formula; space group; theory; total spin moment [μB/formula unit]
molybdic oxide; No. 173; r²SCAN; 0.00
Na₃Zn₂SbO₆; No. 12; r²SCAN; 0.00
Ni₂Pt₉Au; No. 123; r²SCAN; 0.00
Zn₂TcBr₈; No. 12; r2SCAN+rVV10; 0.00